DFT results

1. tetragonal lithium metaborate, oxygen self-interstitial ($\mathrm{O_{i}}$): HSE (+2/+1) double donor level above the valence band 0.25 eV, (+2/+1) double donor level below the conduction band 8.96 eV, (+1/0) donor level above the valence band 1.53 eV, (+1/0) donor level below the conduction band 7.69 eV, (0/-2) transition level above the valence band 4.99 eV, (0/-2) transition level below the conduction band 4.22 eV
2. Ca3Al2P4 (space group C2/c), Al on Ca's site, site 4e at 0 0.1 0.25: r2SCAN with HSE06 band edges zero-phonon line for hole capture in charge state 0 1.28 eV, lattice relaxation energy for hole capture by the 0 charge state 0.35 eV, mean phonon energy E$_{ph}$ for capture of a hole by the 0 charge state 31 meV, lower limit on the Huang–Rhys factor for hole capture by a center of charge 0 11.1, classical energy barrier for hole capture by multiphonon emission at charge 0 0.63 eV, luminescence band maximum for radiative capture of a hole by the defect with charge 0 0.94 eV
3. BaMg$_{2}$P$_{2}$ (space group I4/mmm, #139): r²SCAN lowest Γ-point phonon frequency excluding acoustic modes (imaginary reported as negative) 57.22 cm-1, orientation-averaged phonon thermal conductivity at room temperature 4.213 W/(m K), κ$_{lat}$ ⊥ c at room temperature 5.310 W/(m K), average lattice thermal conductivity of the isotopically pure crystal at room temperature 4.322 W/(m K)
4. TlBeGaCl$_{4}$ (space group P2$_{1}$/m, #11): r2SCAN+rVV10 NN Be–Cl separation 2.01 Å, NN Ga–Cl separation 2.82 Å, NN Tl–Cl separation 3.23 Å
5. amorphous Hf0.5Sr0.5O1.29N0.14 on GaN: r²SCAN (remark: a learned potential made the glass) dielectric layer mass density 6.422 g/cm³, insulator ε$_{∞}$ 3.616
6. La$_{2}$YGa$_{4}$ (space group Immm, #71): r²SCAN C44 28.8 GPa, C55 32.1 GPa, C66 39.3 GPa
7. Ba$_{2}$(O$_{2}$)F$_{2}$ (space group P2$_{1}$/c, #14): HSE computed bandgap 5.06 eV
8. Hg$_{3}$ZnSe$_{2}$Te$_{2}$ (space group R3m, #160): Stillinger-Weber (force field) lowest Γ-point phonon frequency excluding acoustic modes (imaginary reported as negative) 29.27 cm-1
9. Y2H4S (space group R-3m): r2SCAN shifted to the HSE06 gap computed offset of the absorption onset above the band gap 0.24 eV, threshold energy for direct absorption of 10 per micrometer 3.06 eV, direct-transition absorption coefficient α(589 nm) 0.00 per μm, photovoltaic efficiency limit of a 0.5 μm film from direct optical transitions 17.4 %
10. Sr$_{2}$Co$_{3}$O$_{3}$S$_{2}$ (space group Pbam, #55): GGA-PBEsol (remark: not the ground state) formation enthalpy -1.37 eV/atom
11. Y$_{2}$NiCoO$_{6}$ (space group P2$_{1}$/c, #14): r2SCAN+U bulk modulus K 192 GPa
12. K$_{3}$LiP$_{2}$O$_{7}$ (space group C222$_{1}$, #20): r²SCAN hole effective mass along c 6.8 m0, effective mass of holes in the b direction 25 m0, m$_{h}$* (∥ a) 28 m0
13. HoAlTeO6 (space group P-31c): r²SCAN NN Al–O separation 1.91 Å, NN Te–O separation 1.92 Å, NN Ho–O separation 2.28 Å
14. Rh$_{4}$Ir$_{3}$Cu (space group C2/m, #12): r²SCAN average Bader volume per Rh atom 13.4 Å³, average Bader volume per Ir atom 15.1 Å³, average Bader volume per Cu atom 10.2 Å³
15. C8H20F6N4O6PRh2 (space group P-1): r2SCAN+rVV10 number of electrons in occupied 2p states per N atom 4.0, normalized first moment of the occupied N 2p projected density of states about the VBM -5.30 eV, number of electrons in occupied 1s states per H atom 0.5, normalized first moment of the occupied H 1s projected density of states about the VBM -6.29 eV, number of electrons in occupied 4d states per Rh atom 7.5, normalized first moment of the occupied Rh 4d projected density of states about the VBM -2.09 eV
16. Cs2PtICl3 (space group Amm2): r2SCAN+rVV10 shifted to the HSE06 gap n$_{∞}$ 1.79, ion-clamped dielectric constant 3.19, RI at 589 nm 1.83, optical anisotropy Δn in the long-wavelength limit 0.196, birefringence (λ = 589 nm) 0.228, Abbe value 25
17. Rb3SbSe3 (space group P213): r2SCAN+rVV10 avg. Bader charge (Rb) 0.80 e, avg. Bader charge (Sb) 0.80 e, avg. Bader charge (Se) -1.06 e
18. Mg$_{2}$CdSe$_{3}$ (space group Cc, #9), p-type carriers: r2SCAN + spin-orbit coupling thermoelectric power (TEP) at room temperature with doping of 1e+18 per cubic centimetre 578 μV K⁻¹, thermoelectric power (TEP) at room temperature with doping of 1e+19 per cubic centimetre 381 μV K⁻¹, thermoelectric power (TEP) at room temperature with doping of 1e+20 per cubic centimetre 196 μV K⁻¹, thermoelectric power (TEP) at room temperature with doping of 1e+21 per cubic centimetre 67 μV K⁻¹
19. Cd$_{2}$Pb$_{2}$P$_{3}$Sb (space group C2, #5): AM05 DOS near E$_{F}$ (about ±0.2 eV) 0.046 states/eV per atom
20. Ag2CdGeO4 (space group I-4), electrons: r2SCAN + spin-orbit coupling (remark: The undoped crystal's own electrons and holes change the coefficient by 10 μV/K or more up to 10¹⁹ per cm³ at 300 K, up to 10²⁰ at 600 K and up to 10²⁰ at 900 K, and the second set's often at heavier doping and lower temperature too. Those values hang on the overlap, and on giving electrons and holes the same relaxation time. r2SCAN can close a real gap. HSE06 gives these bands a gap of 0.83 eV) thermoelectric power (TEP) at room temperature with doping of 1e+18 per cubic centimetre -20 μV K⁻¹, thermoelectric power (TEP) at room temperature with doping of 1e+19 per cubic centimetre -28 μV K⁻¹, thermoelectric power (TEP) at room temperature with doping of 1e+20 per cubic centimetre -40 μV K⁻¹
21. LiBaYCl$_{6}$ (space group P-31c, #163): HSE computed min. direct gap 6.70 eV, bandgap calculated with spin–orbit coupling (SOC) 6.63 eV
22. Y3AlO6 (space group Cmc21): r²SCAN density of states effective mass for electrons 0.88 m0, effective density of states in the conduction band at room temperature 2.1e+19 cm⁻³, gap to the next-higher conduction band 0.32 eV, valence-band hole effective mass 2.0 m0, density-of-states mass m$_{d}$* for holes 3.8 m0, VB effective density of states at room temperature 1.9e+20 cm⁻³
23. PbBrF(001) [P4/nmm]/CrN(100) [Fm-3m] heterointerface: r2SCAN+rVV10 with HSE06 band edges valence-band edge of PbBrF above that of CrN -2.49 eV, conduction-band edge of PbBrF above that of CrN -0.851 eV
24. Ni$_{2}$Zn$_{3}$Si (space group Fd-3m, #227): r²SCAN (remark: metallic, and in good metals electrons carry most of the heat) electronic thermal conductivity κ$_{e}$ at room temperature estimated using the Wiedemann-Franz law 54 W/(m K), Pugh's ductility index (B/G) 2.16, P-wave velocity V$_{P}$ 5.68 km/s, shear-wave speed c$_{s}$ 3.04 km/s, average sound velocity 3.39 km/s, θ$_{D}$ 437 K, minimal lattice thermal conductivity (k$_{min}$) 1.2 W/(m K)
25. TlCu2InCl6 (space group R-3): r²SCAN CBM effective mass 0.48 m0
26. BaPd$_{2}$GeAs (space group I4/mmm, #139): r²SCAN Ba 5d partial density of states at the Fermi level per eV per Ba atom 0.32, Pd 4d partial density of states at the Fermi level per eV per Pd atom 0.24, Ge 4s partial density of states at the Fermi level per eV per Ge atom 0.062, Ge 4p partial density of states at the Fermi level per eV per Ge atom 0.54, As 4s partial density of states at the Fermi level per eV per As atom 0.019, As 4p partial density of states at the Fermi level per eV per As atom 0.35
27. Mg$_{9}$In$_{2}$Bi (space group P4/mmm, #123): r²SCAN ε$_{2}$^inter(3 eV) 8.3, ε$_{2}$^inter(5 eV) 1.7
28. Tl$_{2}$(OH)Br (space group P2$_{1}$/m, #11): r2SCAN+rVV10 H NQCC (absolute value) 0.292 MHz, frequency of the uppermost H NQR line 0.220 MHz, electric field gradient V$_{zz}$ at Br -4.63 ×10²¹ V/m², quadrupole asymmetry parameter for bromine 0.91, Br NQCC (absolute value) 34.6 MHz, frequency of the uppermost Br NQR line 19.5 MHz
29. VFe$_{3}$As$_{4}$ (space group Pm, #6): r²SCAN average Bader volume per V atom 10.1 Å³, average Bader volume per Fe atom 11.0 Å³, average Bader volume per As atom 18.6 Å³
30. monoclinic hafnium(IV) oxide (space group P2$_{1}$/c, #14), interstitial chromium ($\mathrm{Cr_{i}}$): r2SCAN with HSE06 band edges no. of unpaired electrons for defect charge -2 2
31. Nb$_{4}$Co$_{5}$As$_{5}$ (space group I-4, #82): HSE ion-clamped dielectric constant 17.5, index of refraction 4.19, birefringence 0.008, sub-bandgap reflectance 0.378, electronic contribution to the polarizability 44.9 Å³ per formula unit
32. BaAu$_{2}$SnS$_{4}$ (space group C222$_{1}$, #20), 600 K: r2SCAN+rVV10 lattice thermal conductivity 0.64 W/(m K), isotopically pure κ$_{ph}$ 0.65 W/(m K), lattice thermal conductivity at a crystallite size of 100 nm 0.54 W/(m K), phonon thermal diffusivity D$_{ph}$ 0.40 mm²/s, isochoric heat capacity per unit volume 1.61 MJ/(m³ K), anharmonic linewidth/frequency (heat-capacity-weighted, %) 5.7